First-principles data

compound & space group & method & unit cell volume [Å³] & number of formula units Z \\
\hline
Ta2Ru3IrAl2 & P4mm & PBEsol & 115.2 & 1 \\